We ran r²SCAN+rVV10 on SnVO3F (#14) and found that its magnetic moment is 0.00 μB/formula unit.
We ran r2SCAN on ThCoSi3 (I4mm) and found that its magnetic moment is 0.00 μB/formula unit.
We ran r²SCAN+rVV10 on Cs3FeSe3 (#64) and found that its magnetic moment is 0.00 μB/formula unit.
When TaCoNiGa (P-42m) is calculated with HSE12s (remark: another spin order may be lower), the magnetic moment is 1.90 μB/formula unit.
When SiP (silicon phosphide) (#167) is calculated with r²SCAN+rVV10, the magnetic moment is 0.00 μB/formula unit.
We ran PBE on CoFeB2 (Amm2) (remark: other calculations of this phase find no net moment) and found that its magnetic moment is 0.79 μB/formula unit.
We ran HSE06+D3 on MnF3 (manganese(III) fluoride) (#15) (remark: the magnetic order is undecided) and found that its magnetic moment is 0.00 μB/formula unit.
We ran r2SCAN on Ag7PdF4 (#164) and found that its magnetic moment is 0.00 μB/formula unit.
When Cr2SiO4 (chromium(II) orthosilicate) (#70) is calculated with vdW-DF3-opt2 (remark: in its own antiferromagnetic order), the magnetic moment is 0.00 μB/formula unit.
When BaMnZnP2 (#119) is calculated with r²SCANh, the magnetic moment is 0.00 μB/formula unit.
We ran r2SCAN on CsTlLa2Th2Ti2O12 (#99) and found that its magnetic moment is 0.00 μB/formula unit.
We ran r2SCAN on GaAl3As4 (#215) and found that its magnetic moment is 0.00 μB/formula unit.
When Cr2GaGe (#63) is calculated with r2SCAN, the magnetic moment is 0.00 μB/formula unit.
We ran r2SCAN on CaNdNi6 (R3m) (remark: 4f moments left out; the magnetic order is undecided) and found that its magnetic moment is 1.50 μB/formula unit.
We ran optPBE-vdW on Ba3Mn2S6 (#139) (remark: other calculations of this phase find no net moment) and found that its magnetic moment is 8.09 μB/formula unit.
We ran PBE+U on SrMgFeF6 (#163) (remark: another spin order may be lower) and found that its magnetic moment is 4.00 μB/formula unit.